Calculated properties

At the PET-MAD, harmonic, at constant volume, on a structure that the potential relaxed and DFT didn't level, Mg2Sc2Te5 (Cm) shows a constant-volume heat capacity C$_V$ at 298 K (MLIP, harmonic approximation) of 215.1 J/(mol K).